{"formula": "GdIr2Si2", "sg": "P4/nmm", "xc": "r²SCAN", "reflectance (λ = 450 nm) [%]": 44, "reflectance (λ = 550 nm) [%]": 45, "reflectance (λ = 633 nm) [%]": 53, "reflectance (λ = 650 nm) [%]": 54}
{"formula": "Y2SiSe", "sg": "P4/mmm", "xc": "HSE06", "electronic DOS in a window of about ±0.4 eV centered on the Fermi energy [states/eV per atom]": 0.175}
{"formula": "Cs2GdYTe4", "sg": "P-3m1", "xc": "HSE06", "calculated lowest direct bandgap [eV]": 1.98, "calculated E_g^SOC [eV]": 1.71}
{"formula": "ZnTa2O6", "sg": "P42/mnm", "case": "(100) surface, 4.7 Å film", "xc": "HSE06", "calculated direct gap E_g,dir [eV]": 5.088, "observed": "bulk ZnTa2O6 (Pbcn): band gap = 4.36 eV"}
{"formula": "Ti2VN3", "sg": "P2/c", "xc": "r²SCAN", "shear modulus of elasticity [GPa]": 188, "Young's modulus (Y) [GPa]": 460}
{"formula": "La4Pb3", "sg": "I-43d", "xc": "r²SCAN", "D(E_F) [per eV per atom]": 0.050}
{"formula": "Sr4SbAsO", "sg": "I4mm", "case": "point defect V_As", "xc": "r2SCAN+rVV10 with HSE06 band edges", "E_ZPL (electron capture, initial charge +2) [eV]": 0.88, "Franck–Condon shift for electron capture at charge +2 [eV]": 0.38, "average phonon energy ⟨ħω⟩ for electron trapping at a defect of charge +2 [meV]": 22, "lower limit on the Huang–Rhys factor for electron capture by a center of charge +2": 17.3, "classical ΔE_b for nonradiative electron capture at charge +2 [eV]": 0.17, "luminescence band maximum for radiative capture of an electron by the defect with charge +2 [eV]": 0.50}
{"formula": "Cs2TaNbO6", "sg": "Imm2", "xc": "MACE-MPA-0 (machine-learned potential)", "remark": "without LO-TO splitting", "highest phonon wavenumber at q = 0 (without LO–TO splitting) [cm-1]": 856}